DFT results

compound, space group, case, theory, result
YPtSb (110) [F-43m] with a CuAlS2 (101) [I-42d] overlayer, -, -, r2SCAN+rVV10, interfacial work of separation 1.15 J/m2; shortest interatomic distance across the interface 2.44 angstrom; dipole-induced potential shift at the interface 1.31 eV
CaGeO3 wollastonite, -, conduction electrons, HSE06 + SOC, thermoelectric power at room temperature and a carrier density of 1e+18 cm⁻³ -392 uV/K; thermoelectric power at room temperature and a carrier density of 1e+19 cm⁻³ -202 uV/K; thermoelectric power at room temperature and a carrier density of 1e+20 cm⁻³ -63 uV/K
BiMg2O2(AsO4), Cmcm, -, HSE, computed energy gap 4.85 eV
La2Pd5Sn3, Ibam, 119Sn Mössbauer spectrum, r²SCAN, mean IS (vs. CaSnO3 or SnO2) 1.73 mm/s
Cu3PSe2S2, Pmn21, "(010) surface, ending in Cu2S2 over CuPSe", r²SCAN, specific surface energy 0.30 J/m2
Ca6OY2, "Fm-3m, No. 225", -, GGA-PBEsol, bulk modulus 26 GPa
CaYCuSe2S, Cmcm, holes, HSE06 + SOC, peak τ-scaled power factor σS²/τ at room temperature under the constraint abs(S) ≥ 100 μV K⁻¹ 4.0 ×10¹⁰ W/(m K² s); peak τ-scaled power factor σS²/τ at 600 K under the constraint abs(S) ≥ 100 μV K⁻¹ 18 ×10¹⁰ W/(m K² s)
HfMnSe5Sr2, "Cmc21, No. 36", -, r2SCAN+rVV10, mean atomic volume 25.8 Å³/atom